Computed values

Formula & Symmetry & Functional & Cell volume [Å³] & Number of formula units Z \\
\hline
tetragonal Pb$_2$HfZrO$_6$ (lead hafnium zirconium oxide) & I4mm, No. 107 & MACE-MPA-0+D3(BJ) (machine-learned potential) & 292.2 & 2 \\